With rev-vdW-DF2, we obtain for nickel perrhenate (NiRe2O8) in No. 147 (120° spin spiral) a largest atomic spin magnetic moment of 1.577 Bohr magnetons and a ΔE with respect to the FM-start solution of -0.694 meV per Ni atom. Calculations on ZnCdMnNbO6 in No. 1 (ferromagnetic (100) planes stacked antiferromagnetically) with r2SCAN+rVV10 yield a largest atomic spin magnetic moment of 3.376 Bohr magnetons.